Simulation summary

r2SCAN meta-GGA predicts that Ca2TaN3 (Cmc21) (at 300 K) has a cutoff frequency for 50% of the phonon heat transport of 59 1/cm and a cutoff frequency for 90% of the phonon heat transport of 164 1/cm.

r2SCAN meta-GGA gives the (0001) surface of Hf2BeC2 (R3m) a γ_surf of 2.4 J/m2.